tetragonal CaCuN in P4/mmm, tetragonal by phonons alone in PBEsol, at 300 K => electron MFP at 300 K 6.0 nm
Sc2InZrN2 in P63/mmc by r²SCAN => total magnetic moment per atom 0.0 μB/atom
tetragonal KNa$_{2}$PO$_{4}$ in I$\bar{4}$2m, tetragonal by r²SCAN => V/N 14 Å³ per atom
orthorhombic Li$_{5}$NBr$_{2}$ in Immm, orthorhombic by r²SCAN (remark: without LO-TO splitting) => ω$_{max}$(Γ) 653 cm⁻¹